First-principles data

ScAlN2 in Pmmn; r2SCAN meta-GGA; volume of the unit cell 79.31 Å³; number of formula units Z 2
LaZnAl in Imm2; r²SCAN+SOC; volume of the unit cell (12 atoms) 276.1 Å³; volume per atom 23.01 Å³
LaAg5Zn7 in C2; PET-OMAD-S (machine-learned potential); volume of the unit cell 443.9 Å³; number of atoms in the cell 26
Ce2SnPbO6 in R3; PET-OMat-S (machine-learned potential); volume of the unit cell (hexagonal axes) 542.6 Å³; number of formula units Z 3
Cs2SnGeTe4 in C2; r²SCAN+rVV10; volume of the unit cell 624.6 Å³; number of formula units Z 2
InBNP in P3m1; PBE+D3; volume of the unit cell (4 atoms) 55.94 Å³; volume per atom 13.98 Å³
ZnBeTe2 in R3m; r²SCAN+rVV10; volume of the unit cell (hexagonal axes, 12 atoms) 303.2 Å³
Ir in Cmcm; DFT (PBEsol); volume of the unit cell (4 atoms) 56.59 Å³
HfZrO4 in P2/c; SevenNet-l3i5+D3(BJ) (machine-learned potential); volume of the unit cell 171.9 Å³; number of atoms in the cell 12; volume per atom 14.33 Å³
Sb4GaN5 in R3m; DFT (PBEsol); volume of the unit cell (hexagonal axes) 546.9 Å³; number of atoms in the cell 30; volume per atom 18.23 Å³
Nd2Zn6SnGe2 in Amm2; r2SCAN meta-GGA; volume of the unit cell (Z = 2) 427.9 Å³; volume per atom 19.45 Å³
AgZn5Al2 in Pbam; r2SCAN meta-GGA; volume of the unit cell (16 atoms) 243.0 Å³
Au9InSb2 in P-3m1; MACE-MPA-0 (machine-learned potential); volume of the unit cell (12 atoms) 236.5 Å³
AlTaO4 in C2/c; DFT (PBEsol); volume of the unit cell 226.6 Å³; number of formula units Z 4
NiAuSnBi in P3m1; r2SCAN meta-GGA; volume of the unit cell (4 atoms) 84.16 Å³
Mn3O2F4 in Pmn21; r²SCAN+U; volume of the unit cell 208.6 Å³; number of atoms in the cell 18
rock-salt VC in Fm-3m; optB88-vdW; volume of the unit cell 72.42 Å³; number of atoms in the cell 8
Mg3ZnO4 in Cmmm; optB88-vdW; volume of the unit cell 155.9 Å³; number of formula units Z 2
(NH4)6Sb4(SO4)3F12 in P3; PBE0 (remark: it relaxed far from the starting structure); volume of the unit cell 1993 Å³; number of formula units Z 3; volume per atom 10.89 Å³
Y2Mg4Ga2Si in Pm; r2SCAN meta-GGA; volume of the unit cell (18 atoms) 385.2 Å³
fct FePt; rVV10; volume of the unit cell 28.70 Å³; number of formula units Z 1
Li2TaVO6 in R3; optB88-vdW; volume of the unit cell (hexagonal axes, 30 atoms) 305.8 Å³; volume per atom 10.19 Å³
Fe9O10 in P-1; r²SCAN+U; volume of the unit cell (19 atoms) 198.4 Å³
NiSi in Pmmn; PET-OMat-S (machine-learned potential); volume of the unit cell 46.27 Å³; number of atoms in the cell 4; volume per atom 11.57 Å³